Simulation summary

According to DFT-r2SCAN, the 3R-AgNiO$_{2}$(10-11) surface (terminated by a half layer of Ni, with O beneath) has an outward shift δz of outer Ni atoms with respect to mid-slab of -0.36 Å. At the r2SCAN+rVV10 level, the (100) surface of K3GaTe3 (P21/c) (ending in KTe over K) shows an outward shift δz of outer Te atoms with respect to mid-slab of -0.04 Å and an outward shift δz of outer K atoms with respect to mid-slab of 0.04 Å. At the DFT-r2SCAN level, the LaGa$_{2}$Al$_{2}$(101) surface (I4/mmm) (terminated by a half layer of La, with Al beneath) shows an outward shift δz of outer La atoms with respect to mid-slab of -0.31 Å. At the r2SCAN+rVV10 level, the In$_{3}$Te$_{4}$(10-14) surface (R-3m) (Te-terminated, with In beneath) shows an outward shift δz of outer Te atoms with respect to mid-slab of 0.57 Å.